Calculated properties

wurtzite GaAs in P63mc was studied in PBEsol, where its cell volume equals 90.64 Å³ and its number of formula units Z equals 2. trigonal In2GaN3 in P3m1 was studied in MACE-MPA-0 (machine-learned potential), where its cell volume equals 176.1 Å³ and its number of atoms in the cell equals 12. monoclinic MoMn5 in C2/m was studied in PBEsol, where its cell volume (Z = 2) equals 137.5 Å³. monoclinic K2Ta3Cl9 in C2/m was studied in r2SCAN+rVV10, where its cell volume equals 1383 Å³, its number of atoms in the cell equals 56 and its volume per atom equals 24.70 Å³. Within r²SCAN, tetragonal NiCuSi2 in P-42m is found to have a cell volume (Z = 16) of 804.5 Å³. PbS2 in Pnnm was studied in HISS, where its cell volume (Z = 2) equals 167.4 Å³. Within PBEsol, orthorhombic hafnium monosilicide (HfSi) in Cmcm is found to have a cell volume (8 atoms) of 133.0 Å³. monoclinic Mn3Pd7 in C2/m was studied in r²SCAN, where its cell volume equals 297.8 Å³, its number of atoms in the cell equals 20 and its volume per atom equals 14.89 Å³.